Task: estimate the r²SCAN result for tetragonal ZrNbIr6 (P4/mmm).
Answer: interband imaginary permittivity ε″ at 3 eV 32 and interband imaginary permittivity ε″ at 5 eV 13

Task: estimate the r²SCAN result for BaSrAg3 (Cmcm).
Answer: interband imaginary permittivity ε″ at 0.5 eV 43, interband imaginary permittivity ε″ at 0.75 eV 28, interband imaginary permittivity ε″ at 1 eV 22, interband imaginary permittivity ε″ at 1.25 eV 25, interband imaginary permittivity ε″ at 1.5 eV 19 and interband imaginary permittivity ε″ at 2 eV 10

Task: estimate the r²SCAN result for tetragonal Sc2Sn3Bi (I41/amd).
Answer: interband imaginary permittivity ε″ at 3 eV 18 and interband imaginary permittivity ε″ at 5 eV 8.6

Task: estimate the r2SCAN+U result for cubic Ba2NiRuO6 (Fm-3m).
Answer: interband imaginary permittivity ε″ at 0.5 eV 1.2, interband imaginary permittivity ε″ at 0.75 eV 0.23, interband imaginary permittivity ε″ at 1 eV 0.74, interband imaginary permittivity ε″ at 1.25 eV 1.3, interband imaginary permittivity ε″ at 1.5 eV 1.7 and interband imaginary permittivity ε″ at 2 eV 5.9

Task: estimate the r²SCAN result for tetragonal YScPtAg (P4mm).
Answer: interband imaginary permittivity ε″ at 3 eV 5.0 and interband imaginary permittivity ε″ at 5 eV 10

Task: estimate the r²SCAN result for orthorhombic TmOsB4 (Pbam).
Answer: interband imaginary permittivity ε″ at 3 eV 12 and interband imaginary permittivity ε″ at 5 eV 12

Q: What does r²SCAN give for monoclinic Sc2NiCu6 (C2/m)?
A: The interband imaginary permittivity ε″ at 3 eV is 14 and the interband imaginary permittivity ε″ at 5 eV is 7.6.

Q: What does r²SCAN give for rhombohedral Sc4Zn3Ge (R-3m)?
A: The interband imaginary permittivity ε″ at 0.5 eV is 15, the interband imaginary permittivity ε″ at 0.75 eV is 21, the interband imaginary permittivity ε″ at 1 eV is 16, the interband imaginary permittivity ε″ at 1.25 eV is 26, the interband imaginary permittivity ε″ at 1.5 eV is 27 and the interband imaginary permittivity ε″ at 2 eV is 19.

Task: estimate the r²SCAN result for orthorhombic Ti2O (Pnnm).
Answer: interband imaginary permittivity ε″ at 3 eV 16 and interband imaginary permittivity ε″ at 5 eV 6.6

Task: estimate the r²SCAN result for monoclinic Ag7Zn2Al3 (P2/m).
Answer: interband imaginary permittivity ε″ at 3 eV 9.1 and interband imaginary permittivity ε″ at 5 eV 3.3

Task: estimate the r²SCAN result for tetragonal Hf4Mn3Ru (P4/mmm).
Answer: interband imaginary permittivity ε″ at 0.5 eV 41, interband imaginary permittivity ε″ at 0.75 eV 42, interband imaginary permittivity ε″ at 1 eV 32, interband imaginary permittivity ε″ at 1.25 eV 26, interband imaginary permittivity ε″ at 1.5 eV 25 and interband imaginary permittivity ε″ at 2 eV 18

Task: estimate the r2SCAN+rVV10 result for CaSn2Se4 (Cmcm).
Answer: interband imaginary permittivity ε″ at 3 eV 12 and interband imaginary permittivity ε″ at 5 eV 12

Q: What does r²SCAN give for orthorhombic ScPtAl4 (Cmcm)?
A: The interband imaginary permittivity ε″ at 0.5 eV is 57, the interband imaginary permittivity ε″ at 0.75 eV is 41, the interband imaginary permittivity ε″ at 1 eV is 34, the interband imaginary permittivity ε″ at 1.25 eV is 34, the interband imaginary permittivity ε″ at 1.5 eV is 34 and the interband imaginary permittivity ε″ at 2 eV is 26.

Q: What does r²SCAN give for orthorhombic Ti5Ga2As (Amm2)?
A: The interband imaginary permittivity ε″ at 0.5 eV is 50, the interband imaginary permittivity ε″ at 0.75 eV is 38, the interband imaginary permittivity ε″ at 1 eV is 32, the interband imaginary permittivity ε″ at 1.25 eV is 31, the interband imaginary permittivity ε″ at 1.5 eV is 32 and the interband imaginary permittivity ε″ at 2 eV is 21.

Q: What does r²SCAN give for hexagonal TaVGeC (P-6m2)?
A: The interband imaginary permittivity ε″ at 0.5 eV is 43, the interband imaginary permittivity ε″ at 0.75 eV is 51, the interband imaginary permittivity ε″ at 1 eV is 48, the interband imaginary permittivity ε″ at 1.25 eV is 45, the interband imaginary permittivity ε″ at 1.5 eV is 27 and the interband imaginary permittivity ε″ at 2 eV is 17.

Q: What does r²SCAN give for cubic Eu3Ni4Ga4 (I-43m)?
A: The interband imaginary permittivity ε″ at 3 eV is 11 and the interband imaginary permittivity ε″ at 5 eV is 5.6.

Task: estimate the r²SCAN result for Mn2FeGe (F-43m).
Answer: interband imaginary permittivity ε″ at 3 eV 16 and interband imaginary permittivity ε″ at 5 eV 11

Q: What does r²SCAN give for orthorhombic Y3Rh2Sn7 (Cmmm)?
A: The interband imaginary permittivity ε″ at 0.5 eV is 56, the interband imaginary permittivity ε″ at 0.75 eV is 31, the interband imaginary permittivity ε″ at 1 eV is 26, the interband imaginary permittivity ε″ at 1.25 eV is 27, the interband imaginary permittivity ε″ at 1.5 eV is 27 and the interband imaginary permittivity ε″ at 2 eV is 23.

Task: estimate the r²SCAN result for tetragonal Ba4Mg3In (P4/mmm).
Answer: interband imaginary permittivity ε″ at 3 eV 6.6 and interband imaginary permittivity ε″ at 5 eV 2.5

Q: What does r²SCAN give for cubic HfPtCuZn (F-43m)?
A: The interband imaginary permittivity ε″ at 0.5 eV is 55, the interband imaginary permittivity ε″ at 0.75 eV is 26, the interband imaginary permittivity ε″ at 1 eV is 31, the interband imaginary permittivity ε″ at 1.25 eV is 33, the interband imaginary permittivity ε″ at 1.5 eV is 22 and the interband imaginary permittivity ε″ at 2 eV is 8.4.

Task: estimate the r²SCAN result for monoclinic Ni4ZnSb (C2/m).
Answer: interband imaginary permittivity ε″ at 3 eV 8.3 and interband imaginary permittivity ε″ at 5 eV 9.1

Q: What does r²SCAN give for Hf6Zn5In (Immm)?
A: The interband imaginary permittivity ε″ at 0.5 eV is 45, the interband imaginary permittivity ε″ at 0.75 eV is 48, the interband imaginary permittivity ε″ at 1 eV is 41, the interband imaginary permittivity ε″ at 1.25 eV is 36, the interband imaginary permittivity ε″ at 1.5 eV is 25 and the interband imaginary permittivity ε″ at 2 eV is 19.

Task: estimate the r²SCAN result for orthorhombic BaCu5Ga7 (Imm2).
Answer: interband imaginary permittivity ε″ at 3 eV 13 and interband imaginary permittivity ε″ at 5 eV 6.8

Q: What does r²SCAN give for tetragonal NpMn2Ge2 (I4/mmm)?
A: The interband imaginary permittivity ε″ at 0.5 eV is 47, the interband imaginary permittivity ε″ at 0.75 eV is 29, the interband imaginary permittivity ε″ at 1 eV is 26, the interband imaginary permittivity ε″ at 1.25 eV is 26, the interband imaginary permittivity ε″ at 1.5 eV is 22 and the interband imaginary permittivity ε″ at 2 eV is 18.